Computed values

r2SCAN run on tetragonal Ta5Cr4Al in #123 finished: electric field gradient Vzz at Al = -0.51 ×10²¹ V/m², Al-site field-gradient asymmetry parameter = 0.00, modulus of the aluminum nuclear quadrupole coupling e²Qq/h = 1.82 MHz, maximum aluminum nuclear quadrupole resonance (NQR) frequency = 0.546 MHz
r2SCAN+U+rVV10 run on NaSn2VCl8 in P2/m finished: electric field gradient Vzz at V = -6.52 ×10²¹ V/m², V-site field-gradient asymmetry parameter = 0.66, modulus of the vanadium nuclear quadrupole coupling e²Qq/h = 8.19 MHz, maximum vanadium nuclear quadrupole resonance (NQR) frequency = 1.67 MHz
r2SCAN+rVV10 run on monoclinic CsThS3 in #12 finished: electric field gradient Vzz at Cs = -11.4 ×10²¹ V/m², Cs-site field-gradient asymmetry parameter = 0.81, modulus of the cesium nuclear quadrupole coupling e²Qq/h = 0.947 MHz, maximum cesium nuclear quadrupole resonance (NQR) frequency = 0.189 MHz, electric field gradient Vzz at Th = -13.3 ×10²¹ V/m², Th-site field-gradient asymmetry parameter = 0.66
r2SCAN+U run on monoclinic Ag2FeF6 in #12 finished: electric field gradient Vzz at Ag = 8.13 ×10²¹ V/m², Ag-site field-gradient asymmetry parameter = 0.43, electric field gradient Vzz at Fe = -3.07 ×10²¹ V/m², Fe-site field-gradient asymmetry parameter = 0.11
r2SCAN run on Ru2AlSn in P4/mmm finished: electric field gradient Vzz at Ru = -1.82 ×10²¹ V/m², Ru-site field-gradient asymmetry parameter = 0.19, modulus of the ruthenium nuclear quadrupole coupling e²Qq/h = 20.2 MHz, maximum ruthenium nuclear quadrupole resonance (NQR) frequency = 6.02 MHz, electric field gradient Vzz at Al = -0.53 ×10²¹ V/m², Al-site field-gradient asymmetry parameter = 0.00
r2SCAN run on rhombohedral Sr2Mg2Ag15 in #166 finished: electric field gradient Vzz at Sr = 1.71 ×10²¹ V/m², Sr-site field-gradient asymmetry parameter = 0.00, modulus of the strontium nuclear quadrupole coupling e²Qq/h = 12.6 MHz, maximum strontium nuclear quadrupole resonance (NQR) frequency = 2.10 MHz, electric field gradient Vzz at Mg = 0.52 ×10²¹ V/m², Mg-site field-gradient asymmetry parameter = 0.00
r2SCAN run on Ni6RhZn2 in C2/m finished: electric field gradient Vzz at Rh = -2.86 ×10²¹ V/m², Rh-site field-gradient asymmetry parameter = 0.17, electric field gradient Vzz at Zn = 1.38 ×10²¹ V/m², Zn-site field-gradient asymmetry parameter = 0.04, modulus of the zinc nuclear quadrupole coupling e²Qq/h = 4.08 MHz, maximum zinc nuclear quadrupole resonance (NQR) frequency = 1.22 MHz
r2SCAN run on monoclinic Cu4AuAl in #12 finished: electric field gradient Vzz at Al = -0.56 ×10²¹ V/m², Al-site field-gradient asymmetry parameter = 0.72, modulus of the aluminum nuclear quadrupole coupling e²Qq/h = 1.97 MHz, maximum aluminum nuclear quadrupole resonance (NQR) frequency = 0.546 MHz